Computed values

crystal	space group	functional	result
rock-salt ScSe	Fm-3m	r2SCAN	r2SCAN superconducting gap anisotropy on the Fermi surface 62 %; clean-limit coherence length (r2SCAN) 31 nm; London magnetic penetration depth of the defect-free crystal from r2SCAN 51 nm; logarithmic average phonon frequency ω_log in r2SCAN 8.0 meV
Cu2Ge	Pnma	r2SCAN	r2SCAN superconducting gap anisotropy on the Fermi surface 50 %; clean-limit coherence length (r2SCAN) 559 nm; London magnetic penetration depth of the defect-free crystal from r2SCAN 36 nm; λep⟨(ħω)²⟩ with the r²SCAN functional 100 meV²; logarithmic average phonon frequency ω_log in r2SCAN 9.7 meV